Simulation summary

Within r2SCAN, SrCoAl6 (P4/mmm) is found to have a permittivity at 633 nm (ε1) of 6.8 and a permittivity at 633 nm (ε2) of 20. Within r2SCAN, Y6Ir5Al7 (P6_3/mcm) is found to have a permittivity at 633 nm (ε1) of 2.3 and a permittivity at 633 nm (ε2) of 21. Within r2SCAN, Zr2WSi2 (P4/mbm) is found to have a permittivity at 633 nm (ε1) of 3.9 and a permittivity at 633 nm (ε2) of 20. Within r2SCAN+rVV10, Zr2CBi2 (R-3m) is found to have a permittivity at 633 nm (ε1) of -2.4 and a permittivity at 633 nm (ε2) of 21. Within r2SCAN, Rh6SnSb (Fm-3m) is found to have a permittivity at 633 nm (ε1) of 0.01 and a permittivity at 633 nm (ε2) of 35. Within r2SCAN, ZrAsP (Pnma) is found to have a permittivity at 633 nm (ε1) of 15 and a permittivity at 633 nm (ε2) of 18. Within r2SCAN, MgNiIr2 (Cm) is found to have a permittivity at 633 nm (ε1) of -7.2 and a permittivity at 633 nm (ε2) of 30. Within r2SCAN, Y3Ru3Al (Cmcm) is found to have a permittivity at 633 nm (ε1) of -1.6 and a permittivity at 633 nm (ε2) of 23. Within r2SCAN+rVV10, LaSnOSe2 (P4/nmm) is found to have a permittivity at 633 nm (ε1) of 4.6 and a permittivity at 633 nm (ε2) of 3.4. Zr6Os7Ga16 (Fm-3m) was studied in r2SCAN, where its permittivity at 633 nm (ε1) equals -5.2 and its permittivity at 633 nm (ε2) equals 20. Within r2SCAN, LaMgPd2Al (P4/nmm) is found to have a permittivity at 633 nm (ε1) of -7.7 and a permittivity at 633 nm (ε2) of 12. Within r2SCAN, TiRuC (P-62m) is found to have a permittivity at 633 nm (ε1) of 21 and a permittivity at 633 nm (ε2) of 25. Within r2SCAN, CaAu5Al (I-4m2) is found to have a permittivity at 633 nm (ε1) of -9.1 and a permittivity at 633 nm (ε2) of 17. Pd2AsTe (P-6m2) was studied in r2SCAN, where its permittivity at 633 nm (ε1) equals -14 and its permittivity at 633 nm (ε2) equals 14. Pd6AgGa (P4/mmm) was studied in r2SCAN, where its permittivity at 633 nm (ε1) equals -9.3 and its permittivity at 633 nm (ε2) equals 18. Within r2SCAN, Ti2N2S (P6_3/mmc) is found to have a permittivity at 633 nm (ε1) of 19 and a permittivity at 633 nm (ε2) of 7.7. Within r2SCAN, La6Sn2CN (Fm-3m) is found to have a permittivity at 633 nm (ε1) of 6.8 and a permittivity at 633 nm (ε2) of 13. Within r2SCAN, BaInGa2 (Pnma) is found to have a permittivity at 633 nm (ε1) of 0.12 and a permittivity at 633 nm (ε2) of 27. YbTl3 (Pm-3m) was studied in r2SCAN, where its permittivity at 633 nm (ε1) equals -25 and its permittivity at 633 nm (ε2) equals 10. Cu3Zn (P6_3/mmc) was studied in r2SCAN, where its permittivity at 633 nm (ε1) equals -18 and its permittivity at 633 nm (ε2) equals 8.2. Within r2SCAN, Au2ZnBi (P2_1/m) is found to have a permittivity at 633 nm (ε1) of -13 and a permittivity at 633 nm (ε2) of 25.